Simulation summary

Compound; Space group; Method; Remark; Result
Bi2ILaO4; P4mm; r²SCAN+rVV10; -; net moment 0.00 μB/formula unit
CsO6UV; P21/c; r²SCAN+rVV10; -; total spin moment 0.00 μB/formula unit
BaIn2AlSn; I4mm; r²SCAN; -; net magnetic moment 0.00 μB/formula unit
Mn2SSe; C2/m; HSE; -; total magnetic moment per formula unit 0.00 μB
C2Mn5Pt; Immm; r²SCAN; another spin order may be lower; net magnetic moment 15.85 μB per formula unit
AsFeMn; P-62m; r²SCAN; other calculations of this phase find no net moment; total magnetic moment 4.79 μB per formula unit
yttrium manganate (YMnO3); P63cm; r²SCAN; -; magnetic moment 4.0 μB per formula unit
KMoO8V2; C2/m; r²SCAN; -; total spin moment 0.00 μB/formula unit
LiMn2P2Rb; P4mm; r²SCAN+rVV10; -; total magnetic moment 0.00 μB per formula unit
manganese distannide (MnSn2); I4/mcm; HSE; other calculations of this phase find no net moment; total spin moment 3.88 μB/formula unit
BeCaF6Rb2; Fm-3m; r²SCAN+rVV10; -; magnetic moment 0.00 μB/formula unit
Na3CuSe2; P42/mcm; r²SCAN+rVV10; -; magnetic moment 0.00 μB per formula unit
TaBe2; Fd-3m; r²SCAN; -; magnetic moment 0.00 μB per formula unit
Al3Sb3Zr10; Fmm2; r²SCAN; -; total magnetic moment per formula unit 0.00 μB
Cl6Cs4Mg; R-3c; r²SCAN+rVV10; -; net magnetic moment 0.00 μB per formula unit
Cr2GaNaO4; P21/m; r²SCAN+U; -; net magnetic moment 0.00 μB per formula unit